Within r2SCAN, GaAlB2As4 (I-4) is found to have a unit-cell volume of 285.3 Å³ and a number of formula units Z of 2.

Within r2SCAN, AuAg4 (I4/mmm) is found to have a unit cell volume (10 atoms) of 173.1 Å³.